Simulation summary

Q: What does r2SCAN give for triclinic GeW2O7 [P-1, no. 2]?
A: The unit cell volume is 429.2 Å³, the number of formula units Z is 4 and the volume per atom is 10.73 Å³.

Task: estimate the PBE result for zircon-type LuVO4.
Answer: unit cell volume (24 atoms) 313.8 Å³

Q: What does PET-OMAD-S (machine-learned potential) give for cubic Na4Br3F [Pm-3m, no. 221]?
A: The unit cell volume is 189.0 Å³ and the number of atoms in the cell is 8.

Q: What does r2SCAN give for tetragonal LaPt2Al2 [P4/nmm, no. 129]?
A: The unit cell volume is 194.6 Å³, the number of atoms in the cell is 10 and the volume per atom is 19.46 Å³.

Task: estimate the PET-OMAD-S (machine-learned potential) result for LiCaBN2 [I-4m2].
Answer: unit cell volume (Z = 2) 159.1 Å³

Task: estimate the r2SCAN result for monoclinic CdHg2S3 [Cc, no. 9].
Answer: unit cell volume 622.1 Å³ and number of atoms in the cell 24

Q: What does r²SCAN+D3(BJ) give for trigonal Hf3SSeTe4 [P3m1, no. 156]?
A: The unit cell volume (9 atoms) is 254.8 Å³ and the volume per atom is 28.32 Å³.

Q: What does HSE12s give for monoclinic ZrTa2B [C2/m, no. 12]?
A: The unit cell volume (Z = 2) is 136.4 Å³.

Q: What does r²SCAN+rVV10 give for monoclinic Tl2Sn2S3 [C2/c, no. 15]?
A: The unit cell volume (Z = 4) is 765.2 Å³.

Task: estimate the PBE+D3(BJ) result for TaMoSSe3 [P3m1].
Answer: unit cell volume 119.4 Å³ and number of atoms in the cell 6

Task: estimate the r2SCAN result for hexagonal Dy5Ru19P12 [P-62m, no. 189].
Answer: unit cell volume 530.6 Å³ and number of formula units Z 1

Task: estimate the PBE+D3(BJ) result for trigonal HfMoS2Te2 [P3m1, no. 156].
Answer: unit cell volume (Z = 1) 134.6 Å³

Task: estimate the LDA+U result for tetragonal Cd2MgWO6 [I4/m, no. 87].
Answer: unit cell volume 221.2 Å³ and number of atoms in the cell 20

Q: What does r²SCAN+rVV10 give for hexagonal HfRu2Se6 [P63/mcm, no. 193]?
A: The unit cell volume is 393.1 Å³ and the number of formula units Z is 2.

Q: What does PBE give for rhombohedral NaLiTaNbO6 [R3, no. 146]?
A: The unit cell volume (hexagonal axes) is 352.6 Å³ and the number of formula units Z is 3.

Q: What does HSE06+D3 give for rhombohedral SrCl2 [R-3m, no. 166]?
A: The unit cell volume (hexagonal axes) is 552.2 Å³, the number of atoms in the cell is 18 and the volume per atom is 30.68 Å³.

Task: estimate the PET-OMAD-S (machine-learned potential) result for orthorhombic Au2ClBr [Amm2, no. 38].
Answer: unit cell volume 166.3 Å³ and number of formula units Z 2

Q: What does PBEsol give for Ge2Sb2O [Cmc21]?
A: The unit cell volume is 471.9 Å³ and the number of atoms in the cell is 20.

Q: What does LDA+U give for tetragonal MnTe [I-4m2, no. 119]?
A: The unit cell volume is 123.1 Å³ and the number of atoms in the cell is 4.

Task: estimate the PET-MAD-S 1.6 (machine-learned potential) result for Hf4C2GeZn [P-6m2].
Answer: unit cell volume (Z = 1) 127.6 Å³

Q: What does SevenNet-0+D3(BJ) (machine-learned potential) give for WMoSe4 [Amm2]?
A: The unit cell volume is 963.1 Å³ and the number of atoms in the cell is 48.

Q: What does SG4 give for orthorhombic Ti2Pb [Cmcm, no. 63]?
A: The unit cell volume (Z = 4) is 223.1 Å³.

Q: What does SevenNet-0 (machine-learned potential) give for monoclinic SnSi7C8 [Cm, no. 8]?
A: The unit cell volume is 359.2 Å³ and the number of formula units Z is 2.

Q: What does r2SCAN give for cubic Sr4CuFe3O12 [Im-3m, no. 229]?
A: The unit cell volume is 446.4 Å³ and the number of atoms in the cell is 40.